Simulation summary

At the MACE-MPA-0 (machine-learned potential) level, Sn2HfZrO6 (Fm-3m) shows a unit cell volume of 577.8 Å³ and a number of formula units Z of 4.
According to r²SCAN+U, Cs3Cu2HgF9 (C2) has a unit-cell volume of 501.3 Å³ and a number of formula units Z of 2.